DFT results

| Compound | Method | Remark | Result |
|---|---|---|---|
| rhombohedral NaScO2(0001) deposited on hexagonal MoS2(0001) | r²SCAN+rVV10 | - | separation work 0.419 J/m^2; closest atomic contact across the interface 2.98 angstrom; interfacial dipole -2.34 eV |
| hexagonal Ti2AlC(0001) deposited on tetragonal Cu2CdSiTe4(103) | r²SCAN+rVV10 | this method failed a lab check: work of separation | separation work 2.99 J/m^2 |
| rhombohedral Sb2Te2Se(0001) deposited on fluorite CaF2(111) | r²SCAN+rVV10 | - | separation work 0.21 J/m^2; closest atomic contact across the interface 3.16 angstrom; interfacial dipole 0.16 eV |
| I4/mmm TiH2(101) on Pmc21 AlGaN2(100) [wurtzite (11-20)], fit 4 | r²SCAN+rVV10 | this method failed a lab check: work of separation | separation work 1.62 J/m^2 |
| cubic SrTl(100) deposited on orthorhombic LaYO3(100) | r²SCAN+rVV10 | this method failed a lab check: work of separation | separation work 0.86 J/m^2 |
| hexagonal TaB2(0001) deposited on tetragonal MoO2(101) | r²SCAN+rVV10 | - | separation work 3.88 J/m^2; closest atomic contact across the interface 1.97 angstrom |
| I4/mmm ZrAl3(001) on Pnma SrNbO3(010) | r²SCAN+rVV10 | - | separation work 2.60 J/m^2; closest atomic contact across the interface 2.01 angstrom; contact potential difference (CPD) 2.29 eV |
| tetragonal TiAl3(001) deposited on rhombohedral Sb(0001) | r²SCAN+rVV10 | - | separation work 1.64 J/m^2; closest atomic contact across the interface 2.72 angstrom; contact potential difference (CPD) 0.15 eV |
| Fm-3m CrN(100) on I-4 Hg2GeSe4(001) | r²SCAN+rVV10 | - | separation work 0.715 J/m^2; closest atomic contact across the interface 2.49 angstrom; interfacial dipole -0.554 eV |
| tetragonal TiAlN2(001) [rock salt (100)] deposited on monoclinic LuTaO4(010) | r²SCAN+rVV10 | this method failed a lab check: work of separation | separation work 1.12 J/m^2 |
| cubic ZrIr3(110) deposited on bcc Ta(110) | r²SCAN+rVV10 | - | separation work 6.05 J/m^2; closest atomic contact across the interface 2.51 angstrom; contact potential difference (CPD) -0.218 eV |
| K(110)–HfO2(001) (baddeleyite structure) interface | r²SCAN+rVV10 | this method failed a lab check: a work of adhesion's change between two substrates | ideal work of separation (W_sep) 0.62 J/m^2; metal–substrate work of adhesion Wa (not exceeding 2σ_metal) 0.26 J/m^2; contact angle 0 deg |
| R-3m Bi3Se4(0001) on Im-3m Ta(110), fit 2 | r²SCAN+rVV10 | - | separation work 3.30 J/m^2; closest atomic contact across the interface 2.54 angstrom; contact potential difference (CPD) -0.136 eV |
| perovskite YCrO3(001) deposited on tetragonal Ga2AsP(100) [zincblende (110)] | r²SCAN+rVV10 | - | separation work 1.55 J/m^2; closest atomic contact across the interface 1.97 angstrom; interfacial dipole -1.25 eV |
| cubic Ba3SnO(110) deposited on orthorhombic Nb3B4(001) | r²SCAN+rVV10 | - | separation work 1.36 J/m^2; closest atomic contact across the interface 2.71 angstrom; contact potential difference (CPD) -2.30 eV |
| cubic CoSi(110) deposited on monoclinic Ga4GeO8(001) | r²SCAN+rVV10 | this method failed a lab check: work of separation | separation work 1.91 J/m^2 |